## zinc blende InP (space group F-43m)
PBE results
unit cell volume (Z = 4): 215.1 Å³

## Li4Ba2AsP3 (space group Amm2)
PBEsol results
volume of the unit cell: 401.1 Å³
number of formula units Z: 2

## GaAlN2 (space group Pmn21)
SevenNet-0+D3(BJ) (machine-learned potential) results
unit cell volume (8 atoms): 87.48 Å³

## CdGeAs2 (space group Fdd2)
MS-PBEl results
unit cell volume: 821.8 Å³
number of atoms in the cell: 32
volume per atom: 25.68 Å³

## CaZnO2 (space group I41/amd)
rigid-ion Morse (force field) results
cell volume: 185.2 Å³
number of formula units Z: 4

## Ag2Pd2SbAs (space group P4mm)
r2SCAN results
volume of the conventional unit cell: 108.8 Å³
number of formula units Z: 1

## KNaAl2Te4 (space group I422)
r2SCAN results
unit cell volume: 498.5 Å³
number of atoms in the cell: 16

## Ti4PdCo (space group P2/m)
r2SCAN results
unit-cell volume: 90.58 Å³
number of atoms in the cell: 6
volume per atom: 15.10 Å³

## K2PtSeS (space group Pmmm)
PBE results
volume of the conventional unit cell (10 atoms): 267.3 Å³

## La3ZnIn2 (space group P4/mmm)
r2SCAN results
unit cell volume: 176.6 Å³
number of atoms in the cell: 6
volume per atom: 29.44 Å³

## Cd4S3Se (space group Amm2)
PBE results
unit cell volume (16 atoms): 431.9 Å³
volume per atom: 26.99 Å³

## In3Ga3TeSe5Cl6 (space group P-1)
HSE06 results
volume of the unit cell (36 atoms): 1130 Å³
volume per atom: 31.40 Å³

## MgZr2Pt4Zn (space group R-3m)
PET-OMat-S (machine-learned potential) results
conventional cell volume (hexagonal axes): 413.7 Å³
number of formula units Z: 3

## SbSeBr (space group P-3m1)
r2SCAN+D4 results
unit cell volume: 181.6 Å³
number of atoms in the cell: 6

## NaCl-type LaTe
PBEsol results
volume of the unit cell (8 atoms): 261.0 Å³
volume per atom: 32.62 Å³

## NbS2 (space group R-3m)
rev-vdW-DF2 results
volume of the conventional unit cell (hexagonal axes, Z = 3): 177.7 Å³

## Ca3Ni7Ag2 (space group R-3m)
r2SCAN results
conventional cell volume (hexagonal axes): 556.9 Å³
number of atoms in the cell: 36
volume per atom: 15.47 Å³

## Y2O2Te (space group Fddd)
r2SCAN results
cell volume: 755.6 Å³
number of formula units Z: 8

## SrMg2F6 (space group P-31m)
r2SCAN results
cell volume (9 atoms): 122.6 Å³

## Sc3InO6 (space group Pcca)
r2SCAN results
volume of the unit cell: 977.6 Å³
number of atoms in the cell: 80
volume per atom: 12.22 Å³

## Ta2Pt (space group I4/mcm)
r2SCAN results
cell volume: 210.7 Å³
number of formula units Z: 4

## SbS (space group P63/mmc)
PET-OMat-S (machine-learned potential) results
unit-cell volume (Z = 2): 91.67 Å³
volume per atom: 22.92 Å³

## V3SnO8 (space group P2)
PBEsol results
conventional cell volume: 122.3 Å³
number of formula units Z: 1

## GaAl3 (space group C2/m)
PET-MAD-S 1.6 (machine-learned potential) results
unit cell volume (8 atoms): 128.9 Å³